- orthorhombic Y4AlSn3 (space group Pmm2): DFT (r2SCAN) mean atoms-in-molecules (AIM) charge on Y 1.53 e, mean atoms-in-molecules (AIM) charge on Al -0.90 e, mean atoms-in-molecules (AIM) charge on Sn -1.73 e
- Mn5FeCr6N12 (space group P4/mmm): DFT (r2SCAN) shear modulus 162 GPa, E 396 GPa